Simulation summary

When Cs₂TcF₆(011̄1) surface (P3̄m1) (terminated by 2 F, with F beneath) is calculated with r²SCAN, the atom-projected moment m of the Tc atoms closest to the surface is 1.70 Bohr magnetons.
We ran r²SCAN on Ca₂MnNbO₆(010) surface (P2₁/c) (terminated by 2 O, with Ca beneath) and found that its atom-projected moment m of the Mn atoms closest to the surface is 3.00 Bohr magnetons.
When Mn₇Pd₉(111) surface (I4/mmm) (Mn₇Pd₉-terminated, with Mn₇Pd₉ beneath) is calculated with r²SCAN, the atom-projected moment m of the Mn atoms closest to the surface is 4.24 Bohr magnetons.
We ran r²SCAN on MnFe₂B₄(112) surface (Immm) (B-terminated, with FeB beneath) and found that its atom-projected moment m of the Fe atoms closest to the surface is 2.41 Bohr magnetons and its atom-projected moment m of the Mn atoms closest to the surface is 2.93 Bohr magnetons.